First-principles data

Within r2SCAN, Ba3SrMo4O16 (barium strontium molybdenum oxide) (#1) (remark: signs depend on the cell's orientation) is found to have a NLO coefficient d14 of 0.06 pm/V, a NLO coefficient d31 of 0.06 pm/V, a NLO coefficient d12 of -0.05 pm/V and a NLO coefficient d11 of -0.02 pm/V.
Within r2SCAN, Ca2RhPt3As4 (calcium rhodium platinum arsenide) (#115) is found to have an imaginary dielectric function ε2 (interband only) at 3 eV of 8.4 and an imaginary dielectric function ε2 (interband only) at 5 eV of 6.8.
Within r2SCAN+rVV10, NH4HPO3F (#2) is found to have an electron m* at 15° relative to [11−1] of 0.51 m_0, an electron m* at 13° relative to [1−10] of 0.52 m_0 and an electron m* at 16° relative to [101] of 0.54 m_0.
ZrTi2NiPd3As4 (#6) was studied in r2SCAN, where its electric field gradient Vzz at Zr equals -3.66 ×10²¹ V/m², its quadrupole asymmetry parameter for zirconium equals 0.02, its Zr NQCC (absolute value) equals 15.6 MHz, its highest pure quadrupole resonance frequency of zirconium equals 4.67 MHz, its electric field gradient Vzz at Ni equals 3.76 ×10²¹ V/m² and its quadrupole asymmetry parameter for nickel equals 0.18.
Within r2SCAN, GdCoAl4Si2 (gadolinium cobalt aluminum silicide) (#123) is found to have an electric field gradient Vzz at Si of 0.95 ×10²¹ V/m² and a quadrupole asymmetry parameter for silicon of 0.08.
Within r2SCAN with spin–orbit coupling, C20H12Cl2N2 (P-1) is found to have a r2SCAN Eg w/ SOC of 2.61 eV.
Within r2SCAN, intermetallic SrMgZn2Ga (#107) is found to have a Mg NQCC (absolute value) of 1.47 MHz, a highest pure quadrupole resonance frequency of magnesium of 0.442 MHz, an electric field gradient Vzz at Zn of 3.32 ×10²¹ V/m², a quadrupole asymmetry parameter for zinc of 0.30, a Zn NQCC (absolute value) of 9.78 MHz and a highest pure quadrupole resonance frequency of zinc of 2.88 MHz.
VRhAu (I4mm) was studied in MACE-MPA-0 (machine-learned potential), where its lowest zone-centre optic mode frequency (negative when imaginary) equals 83.82 cm⁻¹.
Within HSE06, In3P2As (#186) is found to have an effective mass of electrons of 0.07 m_0.
Within PBEsol, a neutral V_Ca center in monazite-type calcium selenate (calculated in a cell of 24 atoms) (remark: doubtful) is found to have a net spin magnetisation per cell of 2 Bohr magnetons.
Within r2SCAN+rVV10, HfO2(11-1) [P2_1/c] covered by LaSn3(100) [Pm-3m] is found to have a shortest nearest-neighbor distance across the interface of 2.55 Å and an interface dipole of -0.155 eV.
Within r2SCAN+rVV10 with HSE06 band edges, Bi2SiO5(100) [Cmc2_1] with a NaCl(100) [Fm-3m] overlayer is found to have a ΔEv (NaCl relative to Bi2SiO5) of -0.565 eV and a ΔEc (NaCl relative to Bi2SiO5) of 2.38 eV.
Zr3Ni7P4 (zirconium nickel phosphide) (#12) was studied in r2SCAN, where its unscreened Drude ħω_p equals 2.10 eV, its minimum unscreened plasma energy over polarizations equals 1.67 eV, its lowest bulk plasmon energy equals 20.27 eV, its solar energy absorption of an opaque layer equals 48 %, its visible light transmittance of a 10 nm film equals 23 % and its width of the hyperbolic region equals 0.00 eV.
NpI3 (P63/m) was studied in PBEsol (remark: not the ground state; without LO-TO splitting), where its ω_max(Γ) equals 116 cm⁻¹.
AlVMoO6 (aluminum vanadium molybdenum oxide) (#102) was studied in r2SCAN+U, where its DOS effective mass md* of the conduction band equals 8.8 m_0, its CB effective density of states at room temperature equals 6.6e+20 per cm³, its splitting between the lowest CB and the next like-spin CB equals 0.01 eV, its effective mass (holes) equals 9.7 m_0, its hole DOS mass mdh equals 15 m_0 and its effective density of states for holes at room temperature equals 1.5e+21 per cm³.
Fr4KLiGa2F12 (#166) was studied in r2SCAN, where its effective mass of electrons equals 0.42 m_0.
RbYS4 (rubidium yttrium sulfide) (#125) was studied in r2SCAN, where its 4p orbital population per Rb atom (occupied states) equals 6.0, its centroid of the occupied Rb 4p PDOS (E_VBM = 0) equals -11.47 eV, its 4d orbital population per Y atom (occupied states) equals 1.8, its 3p orbital population per S atom (occupied states) equals 4.5 and its centroid of the occupied S 3p PDOS (E_VBM = 0) equals -3.45 eV.
Within HSE06, a N_O center in monoclinic Ba2BiSbO6 (8j, frac. coords. 0.03 0.27 0.3) is found to have a donor level (+/0) above Ev of 0.21 eV, a donor level (+/0) below Ec of 2.60 eV, an acceptor level (0/-) above Ev of 0.57 eV and an acceptor level (0/-) below Ec of 2.24 eV.
Within r2SCAN+rVV10, KNaMgSnSe4 (#82) is found to have a net magnetization of 0.00 μ_B/atom.
Within r2SCAN, La2N2Se (#15) (at a temperature of 600 K) is found to have a phonon thermal conductivity of 1.6 W/m·K, a lattice thermal conductivity without isotope scattering of 1.6 W/m·K, a lattice thermal conductivity at a grain size of 100 nm of 1.4 W/m·K, a lattice thermal diffusivity αL of 0.83 mm²/s, an isochoric volumetric heat capacity of 1.95 MJ/(m³ K) and a heat-capacity-weighted anharmonic linewidth (% of frequency) of 4.9.
Within r2SCAN, intermetallic La2MnAl3 (#166) is found to have an imaginary dielectric function ε2 (interband only) at 3 eV of 13 and an imaginary dielectric function ε2 (interband only) at 5 eV of 8.2.
CuAu2InSb2 (copper gold indium antimonide) (#115) (at the lattice parameters of AgAu2InSb2) was studied in r2SCAN, where its mean density of states in a window of roughly ±0.2 eV centred on EF equals 0.328 states/eV per atom, its directionally averaged bare plasma frequency equals 4.386 eV, its intraband plasma energy for polarisation parallel to the basal plane equals 4.300 eV, its ħω_p,c equals 4.553 eV, its directionally averaged resistivity–mean free path product equals 20.40 10⁻¹⁶ Ω m² and its ρλ perpendicular to the c-axis equals 20.85 10⁻¹⁶ Ω m².
A statistically disordered mixed crystal of Sr2Cr0.5Al0.5TaO6 (#225) was studied in r2SCAN+U (remark: The cell didn't keep the structure that is given, since the atoms of one kind of site moved 0.14 Å together, so its values are those of a distorted form), where its mean abs. μ_spin in Cr spheres equals 2.36 Bohr magnetons.
In3Ga4Ge2 (indium gallium germanide) (#189) was studied in r2SCAN, where its ρλ along the worst axis equals 13.8 ×10⁻¹⁶ Ω m².